Calculated properties

compound & symmetry & functional & result \\
\hline
Li3Cl2Br & Immm & DFT-LDA & unit-cell volume (Z = 2) 201.4 Å³; volume per atom 16.78 Å³ \\
Cr$_4$S$_3$Se$_3$ & #146 & DFT (PBEsol) & unit-cell volume (hexagonal axes) 510.6 Å³; number of formula units Z 3 \\
Pt2TlSb & P-6m2 & r²SCAN+rVV10 & unit-cell volume 82.84 Å³; number of formula units Z 1 \\
Ni$_5$PdGaTe$_2$ & #107 & r2SCAN meta-GGA & unit-cell volume 277.9 Å³; number of atoms in the cell 18 \\
CoRuSi$_2$ & #123 & PET-OMat-S (machine-learned potential) & unit-cell volume (Z = 1) 47.06 Å³ \\
Zr$_6$N & #162 & BEEF-vdW & unit-cell volume 144.8 Å³; number of atoms in the cell 7; volume per atom 20.69 Å³ \\
VAlB4 & Pmmm & r2SCAN meta-GGA & unit-cell volume (Z = 1) 48.54 Å³ \\
CsScSe$_2$ & #194 & HSE06 hybrid DFT & unit-cell volume (Z = 2) 233.5 Å³; volume per atom 29.19 Å³ \\
TiNb & #221 & PET-OMAD-S (machine-learned potential) & unit-cell volume (Z = 1) 33.52 Å³ \\
Ni$_3$S & #63 & r²SCAN+rVV10 & unit-cell volume 183.2 Å³; number of formula units Z 4 \\
α-GeSe & #62 & rev-vdW-DF2 & unit-cell volume 188.8 Å³; number of atoms in the cell 8 \\
TlAgHgSe$_3$ & #8 & r²SCAN+rVV10 & unit-cell volume 345.8 Å³; number of atoms in the cell 12 \\
Be$_2$(H$_2$PO$_2$)$_3$(OH) & #1 & DFT (PBE) & unit-cell volume 250.0 Å³; number of atoms in the cell 19 \\
ordered MgGeP$_{0.5}$As$_{1.5}$ & #5 & MACE-MPA-0+D3(BJ) (machine-learned potential) & unit-cell volume 380.4 Å³; number of atoms in the cell 16; volume per atom 23.78 Å³ \\
Hf$_3$Sn & #221 & MACE-MPA-0 (machine-learned potential) & unit-cell volume 86.93 Å³; number of formula units Z 1 \\
BiCuNi$_2$O$_6$ & #148 & r²SCAN+U+rVV10 & unit-cell volume (hexagonal axes) 642.0 Å³; number of atoms in the cell 60 \\
ordered Mg$_{0.25}$Hg$_{0.25}$Cd$_{0.5}$Se & #121 & r²SCAN+rVV10 & unit-cell volume (16 atoms) 446.4 Å³ \\
VMn$_2$ & #139 & OFR2 & unit-cell volume (Z = 2) 67.04 Å³; volume per atom 11.17 Å³ \\
Ta$_2$Se$_3$S$_6$ & #2 & r²SCAN+rVV10 & unit-cell volume 560.8 Å³; number of atoms in the cell 22 \\
LiBO$_2$ & #33 & r2SCAN meta-GGA & unit-cell volume (16 atoms) 114.7 Å³ \\
CdGa$_2$O$_4$ spinel & - & r²SCAN+rVV10 & unit-cell volume 633.9 Å³; number of formula units Z 8 \\
BaAu$_3$Ge & #107 & SevenNet-l3i5 (machine-learned potential) & unit-cell volume (Z = 2) 243.9 Å³ \\
BaAgNiAl$_5$ & #5 & r2SCAN meta-GGA & unit-cell volume (16 atoms) 311.0 Å³ \\
HfTaNbC3 & P4mm & SOGGA & unit-cell volume (12 atoms) 135.4 Å³ \\